{"formula": "monoclinic TiZrPbCaO₆", "sg": "Pm, no. 6", "xc": "PBEsol", "conventional cell volume [Å³]": 133.1, "number of formula units Z": 1}
{"formula": "orthorhombic GeSi₃", "sg": "Pmma, no. 51", "xc": "r2SCAN", "unit cell volume (8 atoms) [Å³]": 166.0}
{"formula": "monoclinic YC₂O₄Cl₃", "sg": "C2/m, no. 12", "xc": "r2SCAN+rVV10", "cell volume V (Z = 4) [Å³]": 822.4, "volume per atom [Å³]": 20.56}
{"formula": "monoclinic rubidium actinium gold sulfide Rb₃Ac₂AuS₄", "sg": "P2₁/c, no. 14", "xc": "r2SCAN", "cell volume [Å³]": 1381, "number of atoms in the cell": 40}